Computed values

compound	space group	functional	remark	result
HfZrN2	I41/amd	r2SCAN	-	magnetic moment per formula unit 0.00 μB
Ti5Pt3	P63/mcm	r2SCAN	-	total magnetic moment 0.00 μB per formula unit
CeB6	Pm-3m	revPBE	other calculations of this phase find no net moment	magnetic moment per formula unit 0.69 μB
AuInI4	I-4	HSE06	-	magnetic moment 0.00 μB per formula unit
Pd6PtZn2	P42/mnm	r2SCAN	-	magnetic moment 0.65 μB per formula unit
Ba2SrY4O9	R3	r2SCAN	-	total magnetic moment 0.00 μB per formula unit
double perovskite Sr2AlTaO6	-	r2SCAN	-	magnetic moment 0.00 μB per formula unit
La2SmInSbAs2	P4/nmm	r2SCAN	4f moments left out	magnetic moment 0.00 μB per formula unit
CaTa2O6	P-31m	HSE06	-	net moment per formula unit 0.00 μB
Li2Ni2TiO5	C2	r2SCAN	-	total moment μ_tot 0.00 μB per formula unit
VMoTaO6	P42nm	HSE06	not the ground state	magnetic moment 4.00 μB per formula unit
HfTa2W4	P63/mmc	r2SCAN	-	total spin moment per formula unit 0.00 μB